Calculated properties

L12 MnPt3 (Pm-3m) | SevenNet-0 (machine-learned potential) | cell volume 60.89 Å³ | number of formula units Z 1
SnAuV4C2 (P-6m2, No. 187) | DFT (r2SCAN) | cell volume (Z = 1) 102.9 Å³
Zn6Zr2Mg (P6/mmm, No. 191) | DFT (PBE) | cell volume 155.8 Å³ | number of formula units Z 1 | volume per atom 17.31 Å³
Ga4InAs5 (Cm, No. 8) | hybrid DFT (HSE06) | cell volume (20 atoms) 479.4 Å³
K4SeTe (P4/mmm) | DFT (PBEsol) | cell volume (6 atoms) 242.8 Å³
BaZnPO4F (P2_1/c, No. 14) | DFT (PBEsol) | cell volume (32 atoms) 473.9 Å³
MnCoFe2 (P4/mmm, No. 123) | MEAM (force field) | cell volume (4 atoms) 47.15 Å³
GaInP2 (P3m1, No. 156) | PET-OMat-S (machine-learned potential) | cell volume (4 atoms) 94.57 Å³
ReSTe (Cm) | rVV10 | cell volume (Z = 8) 535.1 Å³
Ca3AsClBr2 (P4/mmm, No. 123) | hybrid DFT (HSE06) | cell volume 204.1 Å³ | number of atoms in the cell 7
HfSi5C5Sn (P3m1) | DFT (PBEsol) | cell volume (12 atoms) 155.3 Å³
Ga2NbTa (Pm, No. 6) | DFT (PBEsol) | cell volume 64.24 Å³ | number of formula units Z 1
Cr3Si-type OsNb3 | DFT (PBE) | cell volume 138.1 Å³ | number of atoms in the cell 8
Lu (P6_3/mmc, No. 194) | WC | cell volume 54.57 Å³ | number of atoms in the cell 2 | volume per atom 27.29 Å³
CrNbP (P-62m, No. 189) | MACE-MPA-0 (machine-learned potential) | cell volume 119.5 Å³ | number of formula units Z 3
FeCr3Ta4 (Pmmm, No. 47) | DFT (r2SCAN) | cell volume (8 atoms) 116.7 Å³